Task: estimate the r2SCAN meta-GGA result for the La-Pt-Sn compound La3Pt8Sn3 (space group C2/m, no. 12).
Answer: 5d-projected electron count per La site in the occupied bands 2.0, mean energy of the filled lanthanum 5d states measured from the Fermi level -3.08 eV, 4f-projected electron count per La site in the occupied bands 0.2, mean energy of the filled lanthanum 4f states measured from the Fermi level -2.34 eV, 5d-projected electron count per Pt site in the occupied bands 9.0 and mean energy of the filled platinum 5d states measured from the Fermi level -3.36 eV